Computed values

* magnesium orthogermanate in Imma, antisite Mg on the Ge sublattice (Mg_Ge), at the defect's most favorable μ limit: r²SCAN with HSE06 band edges ΔHf (EF = E_VBM + Eg/2) 2.20 eV
* ordered Cd₀.₅Zn₀.₅Te in P3m1, H interstitial (Hᵢ), at the defect's most favorable μ limit: r²SCAN+rVV10 with HSE06 band edges ΔHf (EF = E_VBM + Eg/2) 2.08 eV
* Ba₂C₆MgN₆O₆ in R3̄, N-site vacancy (V_N), equilibrated with the crystal's decomposition phases: r²SCAN with HSE06 band edges (remark: further charges may be stable) ΔHf (EF = E_VBM + Eg/2) 2.29 eV
* PdS₆Ta₂ in C2/m, S-site vacancy (V_S), Wyckoff position 4i (0.34, 0, 0.46), at the chemical potential limit that most favours the defect: r²SCAN+rVV10 with HSE06 band edges (remark: further charges may be stable) ΔHf (EF = E_VBM + Eg/2) 1.23 eV
* Ca2LaNbO6 in R3, Eu on Ca's site, site 3a at 0 0 0, in the growth that favours it most: r²SCAN with HSE06 band edges ΔHf (EF = E_VBM + Eg/2) -0.38 eV
* As₂O₆Pb in P3̄1m, As-site vacancy (V_As), at the defect's most favorable μ limit: r²SCAN with HSE06 band edges ΔHf (EF = E_VBM + Eg/2) 5.05 eV
* ordered Ga₀.₇₅Al₀.₂₅N in P4̄3m, N-site vacancy (V_N), at the defect's most favorable μ limit: r²SCAN with HSE06 band edges ΔHf (EF = E_VBM + Eg/2) 1.95 eV
* CuHf₂LaN₄ in Cmcm, Cu-site vacancy (V_Cu), equilibrated with the crystal's decomposition phases: r²SCAN with HSE06 band edges ΔHf (EF = E_VBM + Eg/2) 0.24 eV
* Sr3O(CO4) in I4/mcm, F on O's site, site 4c at 0 0 0, in the growth that favours it most: r²SCAN with HSE06 band edges (remark: further charges may be stable) ΔHf (EF = E_VBM + Eg/2) 1.04 eV
* Ba2ZnBi2 in Ibam, V on Zn's site, in the growth that favours it most: r²SCAN+rVV10 with HSE06 band edges ΔHf (EF = E_VBM + Eg/2) 0.91 eV
* AgCu2PS4 in I-42m, Ag vacancy, in the growth that favours it most: r²SCAN with HSE06 band edges ΔHf (EF = E_VBM + Eg/2) -0.63 eV
* B₆F₂Li₂O₉ in Cc, antisite O on the F sublattice (O_F), under growth conditions most conducive to the defect, on the 4a site at (0.27, 0.36, 0.15): r²SCAN with HSE06 band edges ΔHf (EF = E_VBM + Eg/2) 0.58 eV